Within DFT (r2SCAN), Sr3Ga2SbO9 [P-3m1] is found to have a plasma frequency of 1.44 eV, a rms Fermi velocity of 2.14 ×10⁵ m/s, a resistivity times mean free path of 52.2 ×10⁻¹⁶ Ω m², a lowest plasma frequency of 0.35 eV, a highest plasma frequency of 1.74 eV and a resistivity times mean free path along best axis of 35.6 ×10⁻¹⁶ Ω m². Within the study of doping limits (r²SCAN, against HSE06's band edges), Cu15Sc7Ir8O30 [C2/m] is found to have a p-type doping limit above the valence-band top of -0.87 eV and a n-type doping limit below the conduction-band bottom of 2.57 eV.